Computed values

MACE-MPA-0 (machine-learned potential) run on hexagonal Al3AuCa3Si2 in P-62m, hexagonal finished: lowest q = 0 optical phonon frequency ν_opt (minus sign if imaginary) = 86.54 cm^-1
HSE06 run on Ti2NbV2Fe in C2/m, -1.5% biaxial strain in the (100) plane finished: lowest q = 0 optical phonon frequency ν_opt (minus sign if imaginary) = 128.5 cm^-1
HSE06 run on trigonal Mg3CdSeTe3 in P3m1, trigonal finished: lowest q = 0 optical phonon frequency ν_opt (minus sign if imaginary) = 28.49 cm^-1
MACE-MPA-0 (machine-learned potential) run on tetragonal Al2Ni3CuTi2 in P-4m2, tetragonal finished: lowest q = 0 optical phonon frequency ν_opt (minus sign if imaginary) = 61.97 cm^-1
SevenNet-0 (machine-learned potential) run on Mg3HgO4 in P-43m finished: lowest q = 0 optical phonon frequency ν_opt (minus sign if imaginary) = 85.68 cm^-1
r2SCAN run on ScGaAl2N4 in P3m1, +0.5% uniaxial strain along [0001] finished: lowest q = 0 optical phonon frequency ν_opt (minus sign if imaginary) = 114.7 cm^-1, Tr(κL)/3 at room temperature = 73.29 W/mK, lattice thermal conductivity κ⊥ (normal to c) at room temperature = 93.37 W/mK, lattice thermal conductivity κL along c at room temperature = 33.13 W/mK, isotopically pure lattice thermal conductivity κ_pure at room temperature, averaged over x, y and z = 74.92 W/mK
MACE-MPA-0 (machine-learned potential) run on Sn2Pb2CGe3 in Pmm2 finished: lowest q = 0 optical phonon frequency ν_opt (minus sign if imaginary) = 37.88 cm^-1
PBEsol run on monoclinic ScCdCuS3 in Cm, monoclinic finished: lowest q = 0 optical phonon frequency ν_opt (minus sign if imaginary) = 56.03 cm^-1, average high-frequency dielectric constant = 7.838, direction-averaged n(0) = 2.800
PBEsol run on orthorhombic Al4AgCuIr2 in C222, orthorhombic finished: lowest q = 0 optical phonon frequency ν_opt (minus sign if imaginary) = 83.81 cm^-1
r2SCAN run on rhombohedral ordered Cd0.75Hg0.25Se in R3m, rhombohedral finished: lowest q = 0 optical phonon frequency ν_opt (minus sign if imaginary) = 20.64 cm^-1
SG4 run on hexagonal SnNi in P6_3/mmc, hexagonal finished: lowest q = 0 optical phonon frequency ν_opt (minus sign if imaginary) = 141.6 cm^-1
PET-MAD-S 1.6 (machine-learned potential) run on ε-FeSi in P2_13, cubic, +2% biaxial strain parallel to (001) finished: lowest q = 0 optical phonon frequency ν_opt (minus sign if imaginary) = 194.6 cm^-1
r2SCAN run on rhombohedral Al3WHf2 in R-3m, rhombohedral finished: lowest q = 0 optical phonon frequency ν_opt (minus sign if imaginary) = 105.5 cm^-1
PBEsol run on B2 PdMn, -1% biaxial strain parallel to (110) (remark: not the ground state) finished: lowest q = 0 optical phonon frequency ν_opt (minus sign if imaginary) = 206.2 cm^-1
PBEsol run on rhombohedral SnRaF6 in R-3, rhombohedral, at 12 GPa finished: lowest q = 0 optical phonon frequency ν_opt (minus sign if imaginary) = 117.0 cm^-1, average high-frequency dielectric constant = 2.720, direction-averaged n(0) = 1.649, birefringence Δn (ne − no) = 0.033
HSE06 run on MgScNO in Pmma finished: lowest q = 0 optical phonon frequency ν_opt (minus sign if imaginary) = 129.5 cm^-1